Simulation summary

Formula; Space group; Functional; Remark; Result
Au2Al2S3Te; C2; HSE06; doubtful: two programs disagree under PBEsol; "unit cell volume 375.7 Å³; number of atoms in the cell 16"
2H-indium(III) arsenide; -; r2SCAN; -; "unit cell volume 113.9 Å³; number of atoms in the cell 4"
YBCO (Ba2YCu3O7); -; HSEsol; -; "unit cell volume (13 atoms) 167.7 Å³; volume per atom 12.90 Å³"
orthorhombic Al2Sc3N5; Immm; PBEsol; -; "unit cell volume 203.4 Å³; number of formula units Z 2; volume per atom 10.17 Å³"
orthorhombic ZnRh3; Pmmm; rev-vdW-DF2; -; unit cell volume (4 atoms) 55.06 Å³
L12 scandium trialuminide; -; PBEsol; -; "unit cell volume 67.47 Å³; number of atoms in the cell 4"
rhombohedral Ir3CoSb4Te4; R3; vdW-DF3-opt1; -; unit cell volume (hexagonal axes, 36 atoms) 785.7 Å³
tetragonal TaTi; P4/nmm; PBEsol; -; unit cell volume (4 atoms) 68.53 Å³
tetragonal AlGa2AuAs4; I-42m; r²SCAN+SOC; -; unit cell volume (Z = 2) 369.4 Å³
Zr2WV3; R-3m; rev-vdW-DF2; -; "unit cell volume (hexagonal axes) 301.7 Å³; number of atoms in the cell 18"
tetragonal Zr2Hf4SiGeO16; P-4m2; PET-OMat-S (machine-learned potential); -; "unit cell volume 298.8 Å³; number of formula units Z 1"
tetragonal Cu2PS4; I-42m; PET-OMat-S (machine-learned potential); -; "unit cell volume 274.7 Å³; number of formula units Z 2"